Computed values

1. Ni2Al2Se5 (P-3m1): rVV10 (remark: not the ground state; doubtful) cell volume V 191.8 Å³, number of atoms in the cell 9
2. TaTe4 (tantalum tetratelluride) (P4/mcc): r2SCAN unit cell volume (10 atoms) 303.0 Å³
3. stannite CZTSe: B3PW91 unit-cell volume (16 atoms) 376.9 Å³
4. SnSb2O6 (R3): r2SCAN+rVV10 unit cell volume (hexagonal axes) 391.8 Å³, number of formula units Z 3, volume per atom 14.51 Å³
5. AgAl (I41/amd): PBE unit cell volume 136.9 Å³, number of atoms in the cell 8
6. PbSi6C3Ge4 (Cm): SevenNet-0 (machine-learned potential) unit cell volume (Z = 2) 468.1 Å³
7. ThMnSi3 (I4mm): PBE unit cell volume (10 atoms) 170.8 Å³, volume per atom 17.08 Å³
8. Ba2CdS3 (Pnma): BLYP cell volume V 729.1 Å³, number of formula units Z 4
9. Hf3CuZn2 (P4/mmm): r2SCAN unit cell volume 104.0 Å³, number of formula units Z 1
10. Zn2SeTe (R3m): Stillinger-Weber (force field) unit cell volume (hexagonal axes) 1228 Å³, number of atoms in the cell 48, volume per atom 25.58 Å³
11. ZnGaAlS4 (I-4): PBEsol cell volume 284.6 Å³, number of atoms in the cell 14
12. K2Na2SeTe (P4mm): r2SCAN+D3(BJ) unit cell volume 185.1 Å³, number of formula units Z 1
13. CaSnO3 (Pnma): vdW-DF2 conventional cell volume (20 atoms) 267.2 Å³
14. MoNbAl4 (P2): PBE volume of the conventional unit cell (Z = 3) 291.9 Å³
15. NbSnPtS6 (P3m1): rVV10 unit cell volume 189.3 Å³, number of formula units Z 1
16. Cd2AsBr (P3m1): PBEsol unit cell volume (4 atoms) 121.9 Å³, volume per atom 30.48 Å³
17. Al3PAs2 (I-4m2): SG4 unit cell volume (12 atoms) 262.6 Å³, volume per atom 21.88 Å³
18. SrF2 (strontium fluoride) (P4/nmm): r2SCAN cell volume 90.16 Å³, number of atoms in the cell 6, volume per atom 15.03 Å³
19. Mg2Cd (C2/c): HISS unit cell volume (Z = 4) 261.3 Å³, volume per atom 21.78 Å³
20. Hf2WSiC4 (P3m1): r2SCAN unit-cell volume 109.7 Å³, number of atoms in the cell 8
21. Na9Ga25N25 (P3m1): r2SCAN unit cell volume 821.9 Å³, number of formula units Z 1
22. YPd2CuAl4 (R-3m): r2SCAN unit cell volume (hexagonal axes) 401.3 Å³, number of atoms in the cell 24, volume per atom 16.72 Å³
23. RuCoSi4 (R-3m): PBEsol volume of the unit cell (hexagonal axes) 245.1 Å³, number of formula units Z 3
24. TaRu2In (Fm-3m): LDA unit cell volume 245.8 Å³, number of formula units Z 4